Calculated properties

| Compound | Space group | Functional | Result |
|---|---|---|---|
| C12H16N6Zn | Fddd | r²SCAN+rVV10 | electron effective mass along a 3.9 m₀; electron m* (∥ c) 5.5 m₀; electron m* (∥ b) 8.9 m₀ |
| tetragonal LiBiPd2O4 | P4/nmm, No. 129 | r2SCAN meta-GGA | mn* parallel to the (001) plane 0.45 m₀; electron m* (∥ c) 0.56 m₀ |
| ZnCl2·3H2O | P-1 | r²SCAN+rVV10 | electron mass 6° off the ab-plane normal 0.42 m₀; electron effective mass at 6° from [110] 0.45 m₀; electron effective mass at 9° from [1−10] 0.46 m₀ |
| triclinic SrAgP3O9 | P-1, No. 2 | r2SCAN meta-GGA | electron mass 2° off the ab-plane normal 0.58 m₀; conduction-band effective mass at 6° to the b direction 0.64 m₀; electron effective mass m* along a direction tilted 11° from the reciprocal axis a* 0.67 m₀ |
| monoclinic CoAlCl6 | C2, No. 5 | r²SCAN+U+rVV10 | electron effective mass at 7° from [101] 3.3 m₀; electron m* (∥ b) 7.4 m₀; electron effective mass at 9° from [10−1] 22 m₀ |
| Mg3Se2S | Immm | r2SCAN meta-GGA | electron m* (∥ b) 0.32 m₀; electron effective mass along a 0.33 m₀; electron m* (∥ c) 0.33 m₀ |
| CsHPO3F | P-1 | r2SCAN meta-GGA | electron effective mass at 9° from [011] 0.48 m₀; electron effective mass m* along a direction tilted 6° from the reciprocal axis a* 0.49 m₀; conduction-band effective mass at 17° to the b direction 0.53 m₀ |
| monoclinic Cs3LaY2Se6 | C2/m, No. 12 | r²SCAN+rVV10 | electron mass 4° off the ab-plane normal 0.59 m₀; electron effective mass perpendicular to that direction 0.49 m₀ |
| hexagonal Cs2TiGe3O9 | P6_3/m, No. 176 | r2SCAN meta-GGA | mn* parallel to the (001) plane 8.4 m₀; electron m* (∥ c) 0.75 m₀ |
| rhombohedral CsHf2(AsO4)3 | R-3c, No. 167 | r2SCAN meta-GGA | mn* parallel to the (001) plane 0.59 m₀; electron m* (∥ c) 0.54 m₀ |
| monoclinic K3Na2PuO6 | C2/m, No. 12 | r2SCAN meta-GGA | electron effective mass along a 8.5 m₀; electron m* (∥ b) 9.0 m₀; conduction-band effective mass normal to the (001) plane 41 m₀ |
| orthorhombic CsClO2 | Cmcm, No. 63 | r2SCAN meta-GGA | electron effective mass along a 0.57 m₀; electron m* (∥ b) 1.0 m₀; electron m* (∥ c) 1.6 m₀ |